DFT results

r2SCAN+rVV10 gives amorphous Si–Ca–O–N (35.2 at.% Si, 4.8 at.% Ca, 29.4 at.% O and 30.6 at.% N) (remark: a learned potential made the glass) a vibrational entropy at 300 K of 1.53 k_B per atom and a zero-point energy of 104 meV/atom.

r2SCAN meta-GGA predicts that amorphous W9Si (remark: a learned potential made the glass; some cells are partly ordered) has a vibrational entropy at 300 K of 4.39 k_B per atom and a zero-point energy of 28.9 meV/atom.

r2SCAN+rVV10 predicts that amorphous GeSbTe (atomic ratio Ge:Sb:Te = 6:40:54) (remark: a learned potential made the glass) has a vibrational entropy at 300 K of 6.01 k_B per atom and a zero-point energy of 17.4 meV/atom.

r2SCAN+rVV10 gives amorphous Hf–Y–Sr–O (24.9 at.% Hf, 7.8 at.% Y, 2.8 at.% Sr and 64.4 at.% O) (remark: a learned potential made the glass) a vibrational entropy at 300 K of 2.56 k_B per atom and a zero-point energy of 64.1 meV/atom.

r2SCAN meta-GGA predicts that amorphous CoNbFe (atomic ratio Co:Nb:Fe = 65:20:15) (remark: a learned potential made the glass; some cells are partly ordered) has a vibrational entropy at 300 K of 3.72 k_B per atom and a zero-point energy of 34.7 meV/atom.